Simulation summary

* HfWCr4 (F-43m): r²SCAN partial DOS of Hf 5d states at EF per eV and Hf atom 0.46, partial DOS of W 5d states at EF per eV and W atom 0.59, partial DOS of Cr 3d states at EF per eV and Cr atom 0.86
* Hf₂RuAu₃ (P4mm, #99): r²SCAN partial DOS of Hf 5d states at EF per eV and Hf atom 0.27, partial DOS of Ru 4d states at EF per eV and Ru atom 0.20, partial DOS of Au 5d states at EF per eV and Au atom 0.025
* Ca₂Mg₃Au₄ (P2₁/c, #14): r²SCAN partial DOS of Ca 3d states at EF per eV and Ca atom 0.40, partial DOS of Au 5d states at EF per eV and Au atom 0.040
* Mg₁₁Cu₄In₉ (Cmmm, #65): r²SCAN partial DOS of Cu 3d states at EF per eV and Cu atom 0.055, partial DOS of In 5s states at EF per eV and In atom 0.096, partial DOS of In 5p states at EF per eV and In atom 0.48
* YScSbTe (R3m): r2SCAN+rVV10 partial DOS of Y 4d states at EF per eV and Y atom 1.02, partial DOS of Sc 3d states at EF per eV and Sc atom 0.67, partial DOS of Sb 5s states at EF per eV and Sb atom 0.004, partial DOS of Sb 5p states at EF per eV and Sb atom 0.055, partial DOS of Te 5s states at EF per eV and Te atom 0.004, partial DOS of Te 5p states at EF per eV and Te atom 0.052
* MgAu₄Zn₂Ga (R3̄m, #166): r²SCAN partial DOS of Au 5d states at EF per eV and Au atom 0.058, partial DOS of Zn 3d states at EF per eV and Zn atom 0.005, partial DOS of Ga 4s states at EF per eV and Ga atom 0.15, partial DOS of Ga 4p states at EF per eV and Ga atom 0.27
* Au4InP10 (R3m): r²SCAN partial DOS of Au 5d states at EF per eV and Au atom 0.31, partial DOS of In 5s states at EF per eV and In atom 0.086, partial DOS of In 5p states at EF per eV and In atom 0.15, partial DOS of P 3p states at EF per eV and P atom 0.27
* Mg3Pd2Ga2 (R-3m): r²SCAN partial DOS of Pd 4d states at EF per eV and Pd atom 0.12, partial DOS of Ga 4s states at EF per eV and Ga atom 0.061, partial DOS of Ga 4p states at EF per eV and Ga atom 0.47
* Y3PdPt2 (Cmmm): r²SCAN partial DOS of Y 4d states at EF per eV and Y atom 0.56, partial DOS of Pd 4d states at EF per eV and Pd atom 0.19, partial DOS of Pt 5d states at EF per eV and Pt atom 0.20
* HfTa₂Si (Cmcm, #63): r²SCAN partial DOS of Hf 5d states at EF per eV and Hf atom 0.47, partial DOS of Ta 5d states at EF per eV and Ta atom 0.73, partial DOS of Si 3p states at EF per eV and Si atom 0.075
* Li3N-type Na₃N: r²SCAN partial DOS of N 2p states at EF per eV and N atom 0.19
* CoMnFeS₄ (P4₁22, #91): r²SCAN partial DOS of Co 3d states at EF per eV and Co atom 0.48, partial DOS of Mn 3d states at EF per eV and Mn atom 0.39, partial DOS of Fe 3d states at EF per eV and Fe atom 1.88, partial DOS of S 3p states at EF per eV and S atom 0.23
* BaAgSn₂Se₆ (C2/c, #15): r2SCAN+rVV10 partial DOS of Ag 4d states at EF per eV and Ag atom 0.46, partial DOS of Ba 5d states at EF per eV and Ba atom 0.050, partial DOS of Sn 5s states at EF per eV and Sn atom 0.010, partial DOS of Sn 5p states at EF per eV and Sn atom 0.028, partial DOS of Se 4p states at EF per eV and Se atom 0.38
* Ti₆O (Cmmm, #65): r²SCAN partial DOS of Ti 3d states at EF per eV and Ti atom 0.73, partial DOS of O 2p states at EF per eV and O atom 0.043
* Mg₂Zn₃Ga (Cm, #8): r²SCAN partial DOS of Zn 3d states at EF per eV and Zn atom 0.007, partial DOS of Ga 4s states at EF per eV and Ga atom 0.040, partial DOS of Ga 4p states at EF per eV and Ga atom 0.42
* Cr2IrB2 (Pnnm): r²SCAN partial DOS of Cr 3d states at EF per eV and Cr atom 0.66, partial DOS of Ir 5d states at EF per eV and Ir atom 0.41, partial DOS of B 2p states at EF per eV and B atom 0.11